Simulation summary

Tl₂MgCa [Fm3̄m, No. 225]; r²SCAN; conventional cell volume: 415.2 Å³; number of formula units Z: 4
W₂V₅Hf [I4/mmm, No. 139]; HSE06; conventional cell volume (Z = 2): 235.8 Å³
ScAlN2 [Cm]; r²SCAN; conventional cell volume: 239.7 Å³; number of formula units Z: 6
Ti₂HfN₂ [Immm, No. 71]; r²SCAN; conventional cell volume (Z = 2): 123.0 Å³
In₆As₅Sb [P3m1, No. 156]; GGA-PBEsol; conventional cell volume: 351.0 Å³; number of atoms in the cell: 12; volume per atom: 29.25 Å³
Ga₂SrSe₄ [I4̄, No. 82]; r2SCAN+D3; conventional cell volume: 380.5 Å³; number of formula units Z: 2; volume per atom: 27.18 Å³
Zr2PtH2 [I4/mmm]; LDA; conventional cell volume: 123.8 Å³; number of atoms in the cell: 10; volume per atom: 12.38 Å³
Al4TeSeP2 [Fmm2]; SevenNet-l3i5 (machine-learned potential); conventional cell volume (32 atoms): 700.4 Å³
TlZr₃N [Pm3̄m, No. 221]; r²SCAN; conventional cell volume: 91.75 Å³; number of atoms in the cell: 5; volume per atom: 18.35 Å³
Al₃InP₂As₂ [Pmm2, No. 25]; r²SCAN; conventional cell volume (8 atoms): 183.3 Å³; volume per atom: 22.91 Å³
GaAgSSe [I2₁2₁2₁, No. 24]; PW91; conventional cell volume (16 atoms): 380.7 Å³; volume per atom: 23.79 Å³
MgGeAs₂ [Pna2₁, No. 33]; r2SCAN+rVV10; conventional cell volume (16 atoms): 392.0 Å³